First-principles data

trigonal CsCu3S2 (cesium copper sulfide) (#164) was studied in HSE, where its total magnetic moment per formula unit equals 0.00 μB.
BiCu2BS4 (Ama2) was studied in GGA-PBE, where its total magnetic moment per formula unit equals 0.00 μB.
FeGa2O4 (I41/amd) was studied in r²SCAN+rVV10, where its total magnetic moment per formula unit equals 0.00 μB.
Within GGA-PBE, cubic W-Nb-Co compound WNbCo4 (#216) is found to have a total magnetic moment per formula unit of 0.70 μB.
Within r²SCAN, AlAsO4 (P3121) is found to have a total magnetic moment per formula unit of 0.00 μB.
tetragonal LaPtBeO (lanthanum platinum beryllium oxide) (#129) was studied in GGA-PBEsol, where its total magnetic moment per formula unit equals 0.00 μB.
tetragonal Co-Cu-Al compound CoCu4Al2 (#107) was studied in BEEF-vdW (remark: another spin order may be lower), where its total magnetic moment per formula unit equals 1.66 μB.
Within r²SCAN, cubic Ti3Ru4Si (titanium ruthenium silicide) (#229) is found to have a total magnetic moment per formula unit of 0.00 μB.
Within r²SCAN+rVV10, tetragonal PtSn2O6 (platinum tin oxide) (#136) is found to have a total magnetic moment per formula unit of 0.00 μB.
hexagonal RbBr (rubidium bromide) (#194) was studied in r²SCAN+rVV10, where its total magnetic moment per formula unit equals 0.00 μB.
KLi2P (Pmmn) was studied in HSE, where its total magnetic moment per formula unit equals 0.00 μB.
cubic Ru2FeSi (ruthenium iron silicide) (#225) was studied in r²SCAN, where its total magnetic moment per formula unit equals 4.08 μB.